Simulation summary

With r2SCAN + SOC, we obtain for free holes in BiCuO2 [P21/m, monoclinic] (remark: The undoped crystal's own electrons and holes change the coefficient by 10 μV/K or more up to 10¹⁹ per cm³ at 900 K, and the second set's often at heavier doping and lower temperature too. Those values, of which some even have their sign reversed, hang on the gap, and on giving electrons and holes the same relaxation time. r2SCAN usually makes a gap too narrow. HSE06 gives these bands a gap of 1.75 eV) a S at carrier concentration 1e+18 cm⁻³ and T = 900 K of -3 uV/K, a S at carrier concentration 1e+19 cm⁻³ and T = 900 K of 590 uV/K, a S at carrier concentration 1e+20 cm⁻³ and T = 900 K of 420 uV/K and a S at carrier concentration 1e+21 cm⁻³ and T = 900 K of 226 uV/K.
With HSE06 + SOC, we obtain for free holes in niobium(III) oxide (Nb2O3) [C2/c, monoclinic] a S at carrier concentration 1e+18 cm⁻³ and T = 900 K of -5 uV/K, a S at carrier concentration 1e+19 cm⁻³ and T = 900 K of -5 uV/K, a S at carrier concentration 1e+20 cm⁻³ and T = 900 K of -5 uV/K and a S at carrier concentration 1e+21 cm⁻³ and T = 900 K of 2 uV/K.
With r2SCAN + SOC, we obtain for electrons in Ca4Bi6O13 [Amm2] a S at carrier concentration 1e+18 cm⁻³ and T = 900 K of -640 uV/K, a S at carrier concentration 1e+19 cm⁻³ and T = 900 K of -442 uV/K, a S at carrier concentration 1e+20 cm⁻³ and T = 900 K of -244 uV/K and a S at carrier concentration 1e+21 cm⁻³ and T = 900 K of -58 uV/K.
Calculations on free holes in lithium tellurite (Li2TeO3) [C2/c, monoclinic] with r2SCAN + SOC yield a S at carrier concentration 1e+18 cm⁻³ and T = 900 K of 792 uV/K, a S at carrier concentration 1e+19 cm⁻³ and T = 900 K of 594 uV/K, a S at carrier concentration 1e+20 cm⁻³ and T = 900 K of 395 uV/K and a S at carrier concentration 1e+21 cm⁻³ and T = 900 K of 196 uV/K.
Calculations on electrons in Ca2SiB2O7 [P-421m] with HSE06 + SOC yield a S at carrier concentration 1e+18 cm⁻³ and T = 900 K of -566 uV/K, a S at carrier concentration 1e+19 cm⁻³ and T = 900 K of -369 uV/K, a S at carrier concentration 1e+20 cm⁻³ and T = 900 K of -183 uV/K and a S at carrier concentration 1e+21 cm⁻³ and T = 900 K of -61 uV/K.
With r2SCAN + SOC, we obtain for electrons in Dy2O2(SO4) [C2/c] a S at carrier concentration 1e+18 cm⁻³ and T = 900 K of -666 uV/K, a S at carrier concentration 1e+19 cm⁻³ and T = 900 K of -468 uV/K, a S at carrier concentration 1e+20 cm⁻³ and T = 900 K of -274 uV/K and a S at carrier concentration 1e+21 cm⁻³ and T = 900 K of -99 uV/K.
With HSE06 + SOC, we obtain for electron transport in Y2SiO4(CO3) [P-1, triclinic] a S at carrier concentration 1e+18 cm⁻³ and T = 900 K of -813 uV/K, a S at carrier concentration 1e+19 cm⁻³ and T = 900 K of -614 uV/K, a S at carrier concentration 1e+20 cm⁻³ and T = 900 K of -416 uV/K and a S at carrier concentration 1e+21 cm⁻³ and T = 900 K of -216 uV/K.
With HSE06 + SOC, we obtain for electron transport in SbO(AsO4) [P212121, orthorhombic] a S at carrier concentration 1e+18 cm⁻³ and T = 900 K of -523 uV/K, a S at carrier concentration 1e+19 cm⁻³ and T = 900 K of -327 uV/K and a S at carrier concentration 1e+20 cm⁻³ and T = 900 K of -147 uV/K.
With HSE06 + SOC, we obtain for electron transport in barium gallate (BaGa2O4) [Cmc21, orthorhombic] a S at carrier concentration 1e+18 cm⁻³ and T = 900 K of -511 uV/K, a S at carrier concentration 1e+19 cm⁻³ and T = 900 K of -315 uV/K and a S at carrier concentration 1e+20 cm⁻³ and T = 900 K of -138 uV/K.
Calculations on electron transport in K3SiTe3 [C2/m, monoclinic] with r2SCAN + SOC yield a S at carrier concentration 1e+18 cm⁻³ and T = 900 K of -644 uV/K, a S at carrier concentration 1e+19 cm⁻³ and T = 900 K of -446 uV/K, a S at carrier concentration 1e+20 cm⁻³ and T = 900 K of -252 uV/K and a S at carrier concentration 1e+21 cm⁻³ and T = 900 K of -80 uV/K.
Calculations on electron transport in chalcostibite copper antimony disulfide with r2SCAN + SOC (remark: The undoped crystal's own electrons and holes change the coefficient by 10 μV/K or more up to 10¹⁸ per cm³ at 900 K, and the second set's often at heavier doping and lower temperature too. Those values hang on the gap, and on giving electrons and holes the same relaxation time. r2SCAN usually makes a gap too narrow) yield a S at carrier concentration 1e+18 cm⁻³ and T = 900 K of -508 uV/K, a S at carrier concentration 1e+19 cm⁻³ and T = 900 K of -545 uV/K, a S at carrier concentration 1e+20 cm⁻³ and T = 900 K of -355 uV/K and a S at carrier concentration 1e+21 cm⁻³ and T = 900 K of -160 uV/K.
Calculations on electron transport in CaInNbO5 [C2/c, monoclinic] with r2SCAN + SOC yield a S at carrier concentration 1e+18 cm⁻³ and T = 900 K of -641 uV/K, a S at carrier concentration 1e+19 cm⁻³ and T = 900 K of -444 uV/K, a S at carrier concentration 1e+20 cm⁻³ and T = 900 K of -260 uV/K and a S at carrier concentration 1e+21 cm⁻³ and T = 900 K of -141 uV/K.
With r2SCAN + SOC, we obtain for electron transport in sodalite-type Sr4Al6O12S a S at carrier concentration 1e+18 cm⁻³ and T = 900 K of -530 uV/K, a S at carrier concentration 1e+19 cm⁻³ and T = 900 K of -333 uV/K and a S at carrier concentration 1e+20 cm⁻³ and T = 900 K of -152 uV/K.
Calculations on electrons in BaCdP2O7 [P-1] with HSE06 + SOC yield a S at carrier concentration 1e+18 cm⁻³ and T = 900 K of -567 uV/K, a S at carrier concentration 1e+19 cm⁻³ and T = 900 K of -370 uV/K and a S at carrier concentration 1e+20 cm⁻³ and T = 900 K of -184 uV/K.
Calculations on holes in CaTi(BO3)2 [R-3] with HSE06 + SOC yield a S at carrier concentration 1e+18 cm⁻³ and T = 900 K of 831 uV/K, a S at carrier concentration 1e+19 cm⁻³ and T = 900 K of 633 uV/K, a S at carrier concentration 1e+20 cm⁻³ and T = 900 K of 435 uV/K and a S at carrier concentration 1e+21 cm⁻³ and T = 900 K of 237 uV/K.
Calculations on electrons in Cu4In3AlSe8 [P1] with r2SCAN + SOC (remark: The undoped crystal's own electrons and holes change the coefficient by 10 μV/K or more up to 10¹⁸ per cm³ at 600 K and up to 10¹⁹ at 900 K, and the second set's often at heavier doping and lower temperature too. Those values hang on the gap, and on giving electrons and holes the same relaxation time. r2SCAN usually makes a gap too narrow. HSE06 gives these bands a gap of 1.01 eV) yield a S at carrier concentration 1e+18 cm⁻³ and T = 900 K of -149 uV/K and a S at carrier concentration 1e+19 cm⁻³ and T = 900 K of -142 uV/K.